Simulation summary

| compound | symmetry | method | remark | result |
|---|---|---|---|---|
| ZnGa2Se2S2 | P1 | HSE06 | - | theoretical minimum direct band gap 2.89 eV; bandgap calculated with spin–orbit coupling (SOC) 2.84 eV |
| YbPuO4 | R-3m | HSE06 | - | theoretical minimum direct band gap 2.96 eV |
| Tb3Si2S8I | C2/c | HSE06 | 4f levels left out | theoretical minimum direct band gap 3.38 eV; bandgap calculated with spin–orbit coupling (SOC) 3.28 eV |
| Na2TlPuI6 | R3 | HSE06 | - | theoretical minimum direct band gap 2.66 eV |